Simulation summary

Q: What does r2SCAN meta-GGA give for BaCu2SiSe4 (space group P3221)?
A: The ratio of bulk modulus to shear modulus is 1.86, the P-wave velocity V_P is 4.20 km/s, the v_t is 2.35 km/s, the v_m is 2.62 km/s, the θ_Debye is 269 K and the minimum lattice thermal conductivity is 0.59 W/(m·K).

Task: estimate the r²SCAN+rVV10 result for a film of Ti(0001) on fluorite-type NiSi2(111) (remark: this method failed its lab check).
Answer: work of separation 3.89 J/m², adhesion energy W_ad (capped at twice the metal's surface energy) 3.89 J/m² and contact angle 52 deg

Task: estimate the r2SCAN meta-GGA result for La3PtCu (space group P-1).
Answer: saturation magnetization 0.021 T and spin polarisation P(E_F) 19 %

Q: What does r2SCAN meta-GGA give for Cs2HAsO4·2H2O (space group P21/c)?
A: The highest polar longitudinal optical phonon frequency is 3425 cm⁻¹.

Task: estimate the r2SCAN meta-GGA result for Fe3Co4Ge2 (space group P-3m1).
Answer: bulk modulus B 179 GPa

Task: estimate the r2SCAN meta-GGA result for orthorhombic RuTe2.
Answer: bulk modulus B 115 GPa

Q: What does r²SCAN with HSE06 band edges give for a Ti atom occupying a Ta lattice site (Ti_Ta) in BaTa2O6 (space group P-31m) (at the chemical potential limit most favorable to the defect) (remark: further charges may be stable)?
A: The E_f(q = 0, E_F = E_VBM) is 1.86 eV, the E_f(q = -1, E_F = E_VBM) is 2.90 eV and the E_f(q = -2, E_F = E_VBM) is 8.29 eV.

Q: What does DFT (PBEsol) give for a Pd atom occupying a Hg lattice site (Pd_Hg) in α-HgS (substituted fraction x = 1/12) (remark: doubtful: it includes the strain energy of another functional's geometry)?
A: The energy of substitution is 0.6 eV.